First-principles data

Q: What does r2SCAN meta-GGA give for Mg4FeRh5 (space group P4/mmm)?
A: The ratio of the second-greatest to the greatest of the three principal plasma energies is 1, the share of sunlight that a flat surface absorbs is 36 %, the transmittance of daylight through a film 10 nm thick is 27 %, the plasmonic quality −ε1/ε2 at 633 nm is 0.25, the reflectance at 633 nm is 56 % and the contrast of the reflectance between polarisations at 633 nm is 3 points.

Q: What does r2SCAN+U give for InCr(BO3)2 (space group R-3, #148)?
A: The rms displacement along one axis at 0 K (In) is 0.032 Å, the rms displacement along one axis at 0 K (Cr) is 0.035 Å, the rms displacement along one axis at 0 K (B) is 0.050 Å and the rms displacement along one axis at 0 K (O) is 0.052 Å.

Q: What does r2SCAN+rVV10 give for Ba8CuAu3 (space group R-3m, #166)?
A: The exfoliation energy is 29.7 meV/Å², the exfoliation energy is 190 meV/atom, the layer states at Fermi level is 0.59 per eV per atom, the layer work function is 2.63 eV and the layer thickness between outermost nuclei is 3.43 Å.

Task: estimate the r2SCAN meta-GGA result for Ti3SiC2 (space group P63/mmc).
Answer: rms displacement along one axis at 298 K (Ti) 0.053 Å, rms displacement along one axis at 298 K (Si) 0.096 Å and rms displacement along one axis at 298 K (C) 0.059 Å

Task: estimate the r2SCAN+SOC result for RbKSb2S4 (space group C2, #5).
Answer: volume 32 Å³/atom

Task: estimate the r2SCAN meta-GGA result for a Ca5Pd2Au(101) slab (space group I4/mcm, #140) (top layer half a layer of Ca, then Ca and Pd).
Answer: work function 2.7 eV

Q: What does r2SCAN meta-GGA give for Y3B2 (space group P-6m2)?
A: The volume is 20 Å³/atom.

Task: estimate the r2SCAN meta-GGA result for La2Os2Ge2C (space group C2/m, #12).
Answer: electrons per atom (filled shells, La 5d) 2.1, band centre from the Fermi level (filled shells, La 5d) -2.68 eV, electrons per atom (filled shells, La 4f) 0.2, band centre from the Fermi level (filled shells, La 4f) -2.07 eV, electrons per atom (filled shells, Os 5d) 6.9 and band centre from the Fermi level (filled shells, Os 5d) -3.07 eV

Q: What does r2SCAN meta-GGA give for Pd8BiSe2 (space group P-1)?
A: The electrons per atom (filled shells, Se 4p) is 4.2 and the band centre from the Fermi level (filled shells, Se 4p) is -5.31 eV.

Q: What does r2SCAN meta-GGA give for Li3LaSb2 (space group P-3m1, #164)?
A: The volume is 23 Å³/atom.

Task: estimate the r2SCAN meta-GGA result for Ru2PdPtO8 (space group Immm, #71).
Answer: formation energy -0.9 eV/atom

Q: What does r2SCAN meta-GGA give for La16OTe31 (space group Cm)?
A: The formation energy is -1.6 eV/atom.

Task: estimate the r2SCAN meta-GGA result for LaMg2Ga4 (space group Immm, #71).
Answer: field gradient Vzz (La) -4.64 ×10²¹ V/m², field gradient's asymmetry (La) 0.89, quadrupole coupling size (La) 23.1 MHz, highest NQR line (La) 4.53 MHz, field gradient Vzz (Mg) -1.47 ×10²¹ V/m² and field gradient's asymmetry (Mg) 0.32

Q: What does r2SCAN+rVV10 give for Rb4SiTe4 (space group P4_2/nmc, #137)?
A: The mean phonon frequency (Rb) is 68 cm-1, the mean phonon frequency (Si) is 314 cm-1 and the mean phonon frequency (Te) is 81 cm-1.

Q: What does r2SCAN+rVV10 give for P6222 NbGe2(0001) on I41/amd Sn(110)?
A: The work of separation is 1.89 J/m², the shortest distance across is 2.72 Å and the contact potential is -0.39 eV.

Task: estimate the r2SCAN meta-GGA result for the (10-11) surface of CaZnGe (space group P-6m2) (ending in half a plane of Zn over Ca and ZnGe).
Answer: work function 3.1 eV

Task: estimate the DFT (PBEsol) result for La6Ga2NO (space group Fm-3m, #225).
Answer: density 6.798 g/cm³, mean distance to the nearest neighbour 2.679 Å, lattice constant a 9.933 Å and mean distance from the Ga site to its 12 nearest neighbours 3.512 Å

Q: What does r2SCAN meta-GGA give for ScIrAl2 (space group Cmcm, #63)?
A: The quadrupole coupling size (Al) is 7.51 MHz and the highest NQR line (Al) is 2.22 MHz.

Q: What does r2SCAN meta-GGA give for RuRh (space group P-6m2)?
A: The field gradient Vzz (Ru) is 2.47 ×10²¹ V/m², the field gradient's asymmetry (Ru) is 0.00, the quadrupole coupling size (Ru) is 27.4 MHz, the highest NQR line (Ru) is 8.23 MHz, the field gradient Vzz (Rh) is 0.50 ×10²¹ V/m² and the field gradient's asymmetry (Rh) is 0.00.

Q: What does r2SCAN+rVV10 give for a BaPb2(CO3)2F2(10-11) slab (space group R-3m, #166) (top layer Pb, then O (out of 3 O), F, C, 2 O (out of 3 O) and Ba, from the bulk band edges)?
A: The surface ionization energy is 5.7 eV.

Task: estimate the r2SCAN + spin-orbit coupling result for rhombohedral LaWN3 (remark: The undoped crystal's own electrons and holes change the coefficient by 10 μV/K or more up to 10¹⁸ per cm³ at 900 K, and the second set's often at heavier doping and lower temperature too. Those values hang on the gap, and on giving electrons and holes the same relaxation time. r2SCAN usually makes a gap too narrow. HSE06 gives these bands a gap of 1.91 eV).
Answer: undoped Seebeck coefficient with scattering by density of states (900 K) -323 μV/K

Q: What does r2SCAN meta-GGA give for La3Zn4Si2 (space group C2/m, #12)?
A: The mean Bader charge (La) is 1.46 e, the mean Bader charge (Zn) is -0.50 e and the mean Bader charge (Si) is -1.20 e.

Q: What does HSE06 hybrid DFT give for KCa(CO3)F (space group P-6m2, #187)?
A: The calculated band gap is 6.2 eV.

Q: What does r2SCAN+rVV10 give for MnVTe3 (space group P2_1/m, #11)?
A: The nearest neighbours (V–Te) is 2.68 Å and the nearest neighbours (Mn–Te) is 2.71 Å.